Computed values

Gd2Si2O7 (gadolinium disilicate) (P41212) was studied in DFT-r2SCAN, where its max. atomic-sphere spin moment m_s equals 6.84 μ_B, its average spin splitting within 1 eV below the valence band maximum equals 0.012 eV, its mean spin splitting ⟨ΔE_s⟩ of the empty bands (lowest 1 eV) equals 0.003 eV and its E(best non-AM order) − E(best AM order) equals 0.4 meV per magnetic atom.
Within DFT-HSE06, GeCO4 (I-4) is found to have a volume of 11.1 Å3/atom.
Within r²SCAN+rVV10, Cs2AgErCl6 (Fm-3m) is found to have an energy separation ΔE to the next valence band of 0.00 eV.
K2W3O9(TeO3) (P21/c) was studied in DFT-r2SCAN, where its theoretical smallest direct gap equals 2.93 eV and its theoretical E_g (with SOC) equals 2.78 eV.